Simulation summary

r2SCAN+rVV10 gives cubic Xe (100) on top of chalcopyrite-type CuPN₂ (101) an interfacial work of separation of 0.350 J m⁻², a shortest interatomic distance across the interface of 2.65 Å and a potential step due to the interface dipole of -0.967 eV. r2SCAN+rVV10 gives R-3m Bi2GeTe4(0001) on P21/m PbTi3O7(001) an interfacial work of separation of 0.31 J m⁻², a shortest interatomic distance across the interface of 3.19 Å and a potential step due to the interface dipole of -0.20 eV. r2SCAN+rVV10 gives cubic VN (100) on top of tetragonal Ag₄SiO₄ (111) (remark: this method failed a lab check: work of separation) an interfacial work of separation of 1.41 J m⁻². r2SCAN+rVV10 gives tetragonal CdSnP₂ (101) on top of tetragonal ZnSnAs₂ (101), coincidence cell 3 an interfacial work of separation of 1.64 J m⁻², a shortest interatomic distance across the interface of 2.37 Å and an interface dipole barrier of -0.11 eV. r2SCAN+rVV10 predicts that cubic TaIr₃ (110) on top of 2H-AgAlO₂ (10-10) (remark: this method failed a lab check: work of separation) has an interfacial work of separation of 2.17 J m⁻². r2SCAN+rVV10 gives orthorhombic GeSe (100) on top of rhombohedral Bi₂Te₃ (0001) an interfacial work of separation of 0.33 J m⁻² and a shortest interatomic distance across the interface of 3.34 Å. r2SCAN+rVV10 gives monoclinic SrSiO₃ (10-1) on top of trigonal CaMg₂N₂ (10-11) an interfacial work of separation of 0.69 J m⁻², a shortest interatomic distance across the interface of 2.18 Å and a potential step due to the interface dipole of -0.01 eV. r2SCAN+rVV10 gives tetragonal MgF₂ (110) on top of monoclinic Nb₂O₅ (100) an interfacial work of separation of 0.797 J m⁻², a shortest interatomic distance across the interface of 2.09 Å and a potential step due to the interface dipole of 0.453 eV. r2SCAN+rVV10 gives bcc Mo (110) on top of hexagonal Ti₂GaC (0001) an interfacial work of separation of 5.01 J m⁻², a shortest interatomic distance across the interface of 2.59 Å and a work function of Mo minus that of Ti₂GaC of -0.0447 eV. r2SCAN+rVV10 predicts that I-42m Cu2HgSiTe4(103) on Pnnm InS(101) has an interfacial work of separation of 0.46 J m⁻², a shortest interatomic distance across the interface of 2.20 Å and a potential step due to the interface dipole of -0.02 eV. r2SCAN+rVV10 predicts that Rh (001) on MoO₃ (100) (molybdite structure) (remark: this method failed a lab check: a work of adhesion's change between two substrates) has an interfacial work of separation of 1.20 J m⁻², a work of adhesion (capped at twice the metal surface energy) of 1.20 J m⁻² and a Young contact angle θY of 128 deg. r2SCAN+rVV10 predicts that Fm-3m ZrO2(110) on R-3c AlF3(01-12) has an interfacial work of separation of 0.55 J m⁻², a shortest interatomic distance across the interface of 2.23 Å and a potential step due to the interface dipole of 0.54 eV.